formula, space group, system, theory, remark, result
BiScTe3 (bismuth scandium telluride), "R3m, #160", "fluorine-for-tellurium substitution, site 3a at 0 0 0.82", r2SCAN+rVV10 with HSE06 band edges, -, E(1-/1+) - E_VBM 0.90 eV; E_CBM - E(1-/1+) 0.38 eV
Sr3Ga2O6 (strontium gallium oxide), "I4/mmm, #139", "fluorine-for-oxygen substitution, site 8g at 0 0.5 0.08", r2SCAN with HSE06 band edges, -, E(0/1+) - E_VBM 2.83 eV; E_CBM - E(0/1+) 0.02 eV
chalcopyrite ZnGeAs2, I-42d, interstitial H, DD-RSH-CAM, -, E(1-/1+) - E_VBM 0.84 eV; E_CBM - E(1-/1+) 0.33 eV
barytocalcite barium calcium carbonate, -, calcium interstitial, HSE06 hybrid DFT, further charges may be stable, E(1+/2+) - E_VBM 3.72 eV; E_CBM - E(1+/2+) 3.01 eV; E(0/1+) - E_VBM 4.22 eV; E_CBM - E(0/1+) 2.50 eV
melt-quenched amorphous La18.18Hf18.18O63.64 (at.%), -, "oxygen interstitial, mean over sites", HSE06 hybrid DFT, this method failed its lab check; a learned potential made the glass, E(0/1+) - E_VBM 0.74 eV; E_CBM - E(0/1+) 4.59 eV; E(1-/0) - E_VBM 2.22 eV; E_CBM - E(1-/0) 3.11 eV; E(2-/1-) - E_VBM 1.28 eV; E_CBM - E(2-/1-) 4.05 eV
Cu2CdGeSe3S, "Cm, #8", lithium-for-cadmium substitution, HSE06 hybrid DFT, -, E(1-/0) - E_VBM 0.04 eV; E_CBM - E(1-/0) 0.98 eV
BeCdSi2P4, I-4, "Be on Si's site, site 2b at 0 0 0.5", r2SCAN with HSE06 band edges, further charges may be stable, E(1-/0) - E_VBM 0.25 eV; E_CBM - E(1-/0) 1.81 eV; E(2-/1-) - E_VBM 0.59 eV; E_CBM - E(2-/1-) 1.46 eV
ZnGa2Se4, P-42m, Se on Zn's site, HSE06 hybrid DFT, -, E(1+/2+) - E_VBM 0.37 eV; E_CBM - E(1+/2+) 1.80 eV; E(0/1+) - E_VBM 0.68 eV; E_CBM - E(0/1+) 1.50 eV; E(1-/0) - E_VBM 1.78 eV; E_CBM - E(1-/0) 0.40 eV
CuAu-ordered InGaP2, P-4m2, In vacancy, HSE06 hybrid DFT, -, E(1+/3+) - E_VBM 0.43 eV; E_CBM - E(1+/3+) 1.33 eV; E(2-/1+) - E_VBM 1.03 eV; E_CBM - E(2-/1+) 0.73 eV; E(3-/2-) - E_VBM 1.11 eV; E_CBM - E(3-/2-) 0.65 eV
Ca5Sn2As6, Pbam, "Ca vacancy, site 4g at 0.13 0.57 0", HSE06 hybrid DFT, further charges may be stable, E(1-/2+) - E_VBM 0.02 eV; E_CBM - E(1-/2+) 0.78 eV; E(2-/1-) - E_VBM 0.05 eV; E_CBM - E(2-/1-) 0.75 eV
MgS2O7 (magnesium pyrosulfate), "P-1, #2", oxygen interstitial, HSE06 hybrid DFT, -, E(2-/1-) - E_VBM 3.18 eV; E_CBM - E(2-/1-) 4.69 eV
CuPt-ordered Ga0.5Al0.5As, -, magnesium-for-gallium substitution, HSE06 hybrid DFT, -, E(1-/0) - E_VBM 0.04 eV; E_CBM - E(1-/0) 1.67 eV
1T-zirconium disulfide, -, fluorine-for-sulfur substitution, DD-RSH-CAM, further charges may be stable, E(0/1+) - E_VBM 1.88 eV; E_CBM - E(0/1+) 0.02 eV
Cu2InAlSe4 (copper indium aluminum selenide), "I-42m, #121", tin-for-indium substitution, r2SCAN with HSE06 band edges, -, E(0/1+) - E_VBM 0.82 eV; E_CBM - E(0/1+) 0.36 eV
wurtzite zinc telluride, "P6_3mc, #186", tellurium interstitial, r2SCAN+rVV10 with HSE06 band edges, -, E(0/1+) - E_VBM 0.35 eV; E_CBM - E(0/1+) 1.99 eV; E(2-/0) - E_VBM 2.12 eV; E_CBM - E(2-/0) 0.22 eV
Y4Ga2O9 (yttrium gallium oxide), "P2_1/c, #14", "yttrium monovacancy, site 4e at 0.41 0.63 0.06", r2SCAN with HSE06 band edges, further charges may be stable, E(2+/3+) - E_VBM 0.51 eV; E_CBM - E(2+/3+) 4.83 eV; E(1+/2+) - E_VBM 0.77 eV; E_CBM - E(1+/2+) 4.57 eV; E(3-/2-) - E_VBM 1.93 eV; E_CBM - E(3-/2-) 3.40 eV
InSe3 (indium selenide), "P1, #1", "antimony-for-selenium substitution, site 1a at 0.98 0.73 0.35", HSE06 hybrid DFT, -, E(1-/1+) - E_VBM 0.67 eV; E_CBM - E(1-/1+) 0.74 eV
wurtzite gallium nitride, "P6_3mc, #186", gallium monovacancy, HSE06 hybrid DFT, -, E(1-/0) - E_VBM 1.55 eV; E_CBM - E(1-/0) 1.65 eV; E(2-/1-) - E_VBM 1.91 eV; E_CBM - E(2-/1-) 1.29 eV; E(3-/2-) - E_VBM 2.19 eV; E_CBM - E(3-/2-) 1.00 eV
Al2SiTe, "I-42d, #122", tellurium monovacancy, DD-RSH-CAM, -, E(0/2+) - E_VBM 0.73 eV; E_CBM - E(0/2+) 0.92 eV
CdZnGe2P4, "I-4, #82", indium-for-cadmium substitution, DD-RSH-CAM, -, E(0/1+) - E_VBM 1.89 eV; E_CBM - E(0/1+) 0.02 eV
Ag2SiSe3, "P2_1/c, #14", "silver monovacancy, site 4e at 0.27 0.54 0.76", r2SCAN with HSE06 band edges, -, E(1-/0) - E_VBM 0.13 eV; E_CBM - E(1-/0) 1.55 eV
K3NaTh2O6 (potassium sodium thorium oxide), "C2/c, #15", "nitrogen-for-oxygen substitution, site 8f at 0.15 0.27 0.65", r2SCAN with HSE06 band edges, -, E(0/1+) - E_VBM 1.20 eV; E_CBM - E(0/1+) 4.06 eV; E(1-/0) - E_VBM 2.56 eV; E_CBM - E(1-/0) 2.71 eV
cubic spinel AgIn5S8, "F-43m, #216", "tin-for-indium substitution, site 16e at 0.63 0.63 0.63", r2SCAN with HSE06 band edges, -, E(0/1+) - E_VBM 0.94 eV; E_CBM - E(0/1+) 0.01 eV
ordered Hf0.5Zr0.5O2, "Pc, #7", "pair made of a scandium-for-hafnium substitution and an aluminum-for-zirconium substitution, an ordered alloy", PBE0, the host may rearrange around Al_Zr–Sc_Hf(0); Al_Zr–Sc_Hf can rearrange into a lower defect, E(2-/0) - E_VBM 1.88 eV